Calculated properties

SnZn₂Se₄ in #82, F(Se) by r²SCAN+rVV10 with HSE06 band edges => unpaired electrons (charge +1) 0.00, unpaired electrons (charge 0) 1, unpaired electrons (charge -1) 0.00
PtF₄ in #43, Liᵢ by r²SCAN with HSE06 band edges => unpaired electrons (charge +1) 0.00, unpaired electrons (charge 0) 1